DFT results

Crystal	Space group	Theory	Result
NiPtIr₂Si₄	Pm	GGA-PBEsol	unit cell volume 111.1 Å³; number of formula units Z 1
Cu₂Ag₃F₇	Cmmm	r2SCAN meta-GGA	volume of the conventional unit cell (Z = 2) 304.1 Å³
Pb2Pt3O8	R-3m	r2SCAN meta-GGA	cell volume (hexagonal axes, Z = 3) 577.6 Å³
hexagonal diamond Si	P6₃/mmc	r2SCAN meta-GGA	volume of the unit cell 80.68 Å³; number of atoms in the cell 4
TiCr2SiC4	P3m1	WC	volume of the conventional unit cell (Z = 1) 86.79 Å³
TlMgCl3	P63/mmc	r²SCAN+rVV10	unit cell volume 248.4 Å³; number of formula units Z 2
Zn₄MgSSe₄	R3m	vdW-DF2	cell volume V (hexagonal axes) 756.9 Å³; number of formula units Z 3; volume per atom 25.23 Å³
anhydrite II (CaSO₄)	-	DFT-LDA	cell volume 287.8 Å³; number of atoms in the cell 24
Al₄PtNi₇	Pm	PET-OMat-S (machine-learned potential)	unit cell volume 143.9 Å³; number of formula units Z 1
Ni₆Pd₂Co	C2/m	GGA-PBEsol	volume of the unit cell (18 atoms) 205.7 Å³; volume per atom 11.43 Å³
Ag6VF12	R-3	r2SCAN meta-GGA	unit cell volume (hexagonal axes) 852.7 Å³; number of formula units Z 3
C₁₈H₁₀S₂	P2₁/c	r²SCAN+D4	unit cell volume (60 atoms) 622.1 Å³